Within rVV10, β-pyrochlore CsOs$_2$O$_6$ is found to have an energy of formation of -1.43 eV per atom.